[PET-OMAD-S (machine-learned potential)] LuCuS2 in P3m1, trigonal: conventional cell volume (Z = 1) = 74.99 Å³